r2SCAN + SOC gives holes in Ba3Ga2N4 (Pnna) a Seebeck coefficient α for a doping density of 1e+18/cm³ at room temperature of 676 μV K⁻¹, a Seebeck coefficient α for a doping density of 1e+19/cm³ at room temperature of 478 μV K⁻¹, a Seebeck coefficient α for a doping density of 1e+20/cm³ at room temperature of 282 μV K⁻¹ and a Seebeck coefficient α for a doping density of 1e+21/cm³ at room temperature of 105 μV K⁻¹. HSE06 + SOC predicts that positive charge carriers (holes) in NaIO2F2 (Cmcm) has a Seebeck coefficient α for a doping density of 1e+18/cm³ at room temperature of 792 μV K⁻¹, a Seebeck coefficient α for a doping density of 1e+19/cm³ at room temperature of 593 μV K⁻¹, a Seebeck coefficient α for a doping density of 1e+20/cm³ at room temperature of 395 μV K⁻¹ and a Seebeck coefficient α for a doping density of 1e+21/cm³ at room temperature of 198 μV K⁻¹. HSE06 + SOC gives holes in Ba(PF6)2 (P-4m2) (remark: The holes are so heavy that they may hop rather than move in bands, which the calculation assumes) a Seebeck coefficient α for a doping density of 1e+18/cm³ at room temperature of 816 μV K⁻¹, a Seebeck coefficient α for a doping density of 1e+19/cm³ at room temperature of 618 μV K⁻¹, a Seebeck coefficient α for a doping density of 1e+20/cm³ at room temperature of 419 μV K⁻¹ and a Seebeck coefficient α for a doping density of 1e+21/cm³ at room temperature of 219 μV K⁻¹. r2SCAN + SOC gives electrons in Mg6Bi2AsN (Fm-3m) (remark: The undoped crystal's own electrons and holes change the coefficient by 10 μV/K or more up to 10¹⁸ per cm³ at 900 K, and the second set's often at heavier doping and lower temperature too. Those values hang on the gap, and on giving electrons and holes the same relaxation time. r2SCAN usually makes a gap too narrow. HSE06 gives these bands a gap of 0.39 eV) a Seebeck coefficient α for a doping density of 1e+18/cm³ at room temperature of -114 μV K⁻¹, a Seebeck coefficient α for a doping density of 1e+19/cm³ at room temperature of -49 μV K⁻¹ and a Seebeck coefficient α for a doping density of 1e+20/cm³ at room temperature of -85 μV K⁻¹. HSE06 gives electrons in PrBi2O4Cl (P4/mmm) a Seebeck coefficient α for a doping density of 1e+18/cm³ at room temperature of -346 μV K⁻¹, a Seebeck coefficient α for a doping density of 1e+19/cm³ at room temperature of -162 μV K⁻¹ and a Seebeck coefficient α for a doping density of 1e+20/cm³ at room temperature of -46 μV K⁻¹. HSE06 + SOC gives positive charge carriers (holes) in Ag2SnSiS4 (Pmn21) a Seebeck coefficient α for a doping density of 1e+18/cm³ at room temperature of 593 μV K⁻¹, a Seebeck coefficient α for a doping density of 1e+19/cm³ at room temperature of 395 μV K⁻¹, a Seebeck coefficient α for a doping density of 1e+20/cm³ at room temperature of 203 μV K⁻¹ and a Seebeck coefficient α for a doping density of 1e+21/cm³ at room temperature of 49 μV K⁻¹. r2SCAN + SOC predicts that CB electrons in BiAs3S6 (P21/m) (remark: The undoped crystal's own electrons and holes change the coefficient by 10 μV/K or more up to 10¹⁸ per cm³ at 900 K, and the second set's often at heavier doping and lower temperature too. Those values hang on the gap, and on giving electrons and holes the same relaxation time. r2SCAN usually makes a gap too narrow. HSE06 gives these bands a gap of 1.26 eV) has a Seebeck coefficient α for a doping density of 1e+18/cm³ at room temperature of -497 μV K⁻¹, a Seebeck coefficient α for a doping density of 1e+19/cm³ at room temperature of -300 μV K⁻¹, a Seebeck coefficient α for a doping density of 1e+20/cm³ at room temperature of -114 μV K⁻¹ and a Seebeck coefficient α for a doping density of 1e+21/cm³ at room temperature of -31 μV K⁻¹. r2SCAN + SOC gives CB electrons in Y3CuO6 (P-1) (remark: The undoped crystal's own electrons and holes change the coefficient by 10 μV/K or more up to 10¹⁹ per cm³ at 900 K, and the second set's often at heavier doping and lower temperature too. Those values hang on the gap, and on giving electrons and holes the same relaxation time. r2SCAN usually makes a gap too narrow. HSE06 gives these bands a gap of 2.26 eV) a Seebeck coefficient α for a doping density of 1e+18/cm³ at room temperature of -628 μV K⁻¹, a Seebeck coefficient α for a doping density of 1e+19/cm³ at room temperature of -430 μV K⁻¹, a Seebeck coefficient α for a doping density of 1e+20/cm³ at room temperature of -238 μV K⁻¹ and a Seebeck coefficient α for a doping density of 1e+21/cm³ at room temperature of -83 μV K⁻¹. r2SCAN + SOC predicts that positive charge carriers (holes) in Cu2ZnSiTe2Se2 (C2) (remark: The undoped crystal's own electrons and holes change the coefficient by 10 μV/K or more up to 10¹⁸ per cm³ at 600 K and up to 10¹⁹ at 900 K, and the second set's often at heavier doping and lower temperature too. Those values, of which some even have their sign reversed, hang on the gap, and on giving electrons and holes the same relaxation time. r2SCAN usually makes a gap too narrow. HSE06 gives these bands a gap of 1.24 eV) has a Seebeck coefficient α for a doping density of 1e+18/cm³ at room temperature of 452 μV K⁻¹, a Seebeck coefficient α for a doping density of 1e+19/cm³ at room temperature of 271 μV K⁻¹, a Seebeck coefficient α for a doping density of 1e+20/cm³ at room temperature of 133 μV K⁻¹ and a Seebeck coefficient α for a doping density of 1e+21/cm³ at room temperature of 56 μV K⁻¹. HSE06 + SOC predicts that electrons in NaZr2(PO4)3 (R-3c) (remark: The electrons are so heavy that they may hop rather than move in bands, which the calculation assumes) has a Seebeck coefficient α for a doping density of 1e+18/cm³ at room temperature of -718 μV K⁻¹, a Seebeck coefficient α for a doping density of 1e+19/cm³ at room temperature of -520 μV K⁻¹, a Seebeck coefficient α for a doping density of 1e+20/cm³ at room temperature of -321 μV K⁻¹ and a Seebeck coefficient α for a doping density of 1e+21/cm³ at room temperature of -114 μV K⁻¹. r2SCAN + SOC predicts that CB electrons in BaSiO3 (C2/c) has a Seebeck coefficient α for a doping density of 1e+18/cm³ at room temperature of -398 μV K⁻¹, a Seebeck coefficient α for a doping density of 1e+19/cm³ at room temperature of -208 μV K⁻¹ and a Seebeck coefficient α for a doping density of 1e+20/cm³ at room temperature of -66 μV K⁻¹. r2SCAN + SOC predicts that holes in BaSr3O4 (Cmmm) has a Seebeck coefficient α for a doping density of 1e+18/cm³ at room temperature of 653 μV K⁻¹, a Seebeck coefficient α for a doping density of 1e+19/cm³ at room temperature of 457 μV K⁻¹, a Seebeck coefficient α for a doping density of 1e+20/cm³ at room temperature of 273 μV K⁻¹ and a Seebeck coefficient α for a doping density of 1e+21/cm³ at room temperature of 135 μV K⁻¹. HSE06 + SOC predicts that CB electrons in C4H6ClCuN10 (P2/c) (remark: The electrons are so heavy that they may hop rather than move in bands, which the calculation assumes) has a Seebeck coefficient α for a doping density of 1e+18/cm³ at room temperature of -682 μV K⁻¹, a Seebeck coefficient α for a doping density of 1e+19/cm³ at room temperature of -484 μV K⁻¹, a Seebeck coefficient α for a doping density of 1e+20/cm³ at room temperature of -286 μV K⁻¹ and a Seebeck coefficient α for a doping density of 1e+21/cm³ at room temperature of -92 μV K⁻¹. HSE06 + SOC gives electrons in Sc6MoO12 (R-3) (remark: The electrons are so heavy that they may hop rather than move in bands, which the calculation assumes) a Seebeck coefficient α for a doping density of 1e+18/cm³ at room temperature of -743 μV K⁻¹, a Seebeck coefficient α for a doping density of 1e+19/cm³ at room temperature of -544 μV K⁻¹, a Seebeck coefficient α for a doping density of 1e+20/cm³ at room temperature of -346 μV K⁻¹ and a Seebeck coefficient α for a doping density of 1e+21/cm³ at room temperature of -144 μV K⁻¹. r2SCAN + SOC predicts that positive charge carriers (holes) in ScRh3C (Pm-3m) (remark: The undoped crystal's own electrons and holes change the coefficient by 10 μV/K or more up to 10²⁰ per cm³ at 300 K, up to 10²¹ at 600 K and up to 10²¹ at 900 K, and the second set's often at heavier doping and lower temperature too. Those values hang on the overlap, and on giving electrons and holes the same relaxation time. r2SCAN can close a real gap. HSE06 gives these bands no gap) has a Seebeck coefficient α for a doping density of 1e+18/cm³ at room temperature of 2 μV K⁻¹, a Seebeck coefficient α for a doping density of 1e+19/cm³ at room temperature of 4 μV K⁻¹, a Seebeck coefficient α for a doping density of 1e+20/cm³ at room temperature of 32 μV K⁻¹ and a Seebeck coefficient α for a doping density of 1e+21/cm³ at room temperature of 91 μV K⁻¹. r2SCAN + SOC gives positive charge carriers (holes) in La5GaTe8 (I-4) (remark: The undoped crystal's own electrons and holes change the coefficient by 10 μV/K or more up to 10¹⁸ per cm³ at 900 K, and the second set's often at heavier doping and lower temperature too. Those values hang on the gap, and on giving electrons and holes the same relaxation time. r2SCAN usually makes a gap too narrow. HSE06 gives these bands a gap of 1.38 eV) a Seebeck coefficient α for a doping density of 1e+18/cm³ at room temperature of 574 μV K⁻¹, a Seebeck coefficient α for a doping density of 1e+19/cm³ at room temperature of 376 μV K⁻¹, a Seebeck coefficient α for a doping density of 1e+20/cm³ at room temperature of 183 μV K⁻¹ and a Seebeck coefficient α for a doping density of 1e+21/cm³ at room temperature of 41 μV K⁻¹.